First-principles data

Formula, Symmetry, Functional, Result
MnPb₈Si₆O₂₁, R3̄c, r2SCAN+U, rms displacement along one axis at 298 K (Pb) 0.105 Å; rms displacement along one axis at 298 K (Mn) 0.089 Å; rms displacement along one axis at 298 K (Si) 0.082 Å; rms displacement along one axis at 298 K (O) 0.111 Å
RbInP2O7, P21/c, r2SCAN, rms displacement along one axis at 298 K (Rb) 0.136 Å; rms displacement along one axis at 298 K (In) 0.078 Å; rms displacement along one axis at 298 K (P) 0.084 Å; rms displacement along one axis at 298 K (O) 0.121 Å
HgCdTe2, I-42d, r2SCAN+rVV10, rms displacement along one axis at 298 K (Hg) 0.199 Å; rms displacement along one axis at 298 K (Cd) 0.167 Å; rms displacement along one axis at 298 K (Te) 0.146 Å
AuF (gold(I) fluoride), Pnma, r2SCAN+rVV10, rms displacement along one axis at 298 K (Au) 0.093 Å; rms displacement along one axis at 298 K (F) 0.117 Å
Li3AuS2, Ibam, r2SCAN, rms displacement along one axis at 298 K (Li) 0.140 Å; rms displacement along one axis at 298 K (Au) 0.116 Å; rms displacement along one axis at 298 K (S) 0.107 Å
rock-salt VN, Fm-3m, r2SCAN, rms displacement along one axis at 298 K (V) 0.063 Å; rms displacement along one axis at 298 K (N) 0.060 Å
Cs2S2O8, P21/c, r2SCAN, rms displacement along one axis at 298 K (Cs) 0.176 Å; rms displacement along one axis at 298 K (S) 0.158 Å; rms displacement along one axis at 298 K (O) 0.200 Å
EuNaAsS₄, Ama2, r2SCAN, rms displacement along one axis at 298 K (Na) 0.226 Å; rms displacement along one axis at 298 K (Eu) 0.126 Å; rms displacement along one axis at 298 K (As) 0.101 Å; rms displacement along one axis at 298 K (S) 0.130 Å
ordered Mg₀.₅Cd₀.₅Te, R3m, r2SCAN+rVV10, rms displacement along one axis at 298 K (Mg) 0.147 Å; rms displacement along one axis at 298 K (Cd) 0.157 Å; rms displacement along one axis at 298 K (Te) 0.136 Å
Bi₃Sr₅F, I4/mcm, r2SCAN+rVV10, rms displacement along one axis at 298 K (Sr) 0.123 Å; rms displacement along one axis at 298 K (Bi) 0.110 Å; rms displacement along one axis at 298 K (F) 0.114 Å
In₃O₂F₅, Pnma, r2SCAN, rms displacement along one axis at 298 K (In) 0.068 Å; rms displacement along one axis at 298 K (O) 0.075 Å; rms displacement along one axis at 298 K (F) 0.097 Å
Ge₃O₄, P4₂/mbc, r2SCAN, rms displacement along one axis at 298 K (Ge) 0.084 Å; rms displacement along one axis at 298 K (O) 0.088 Å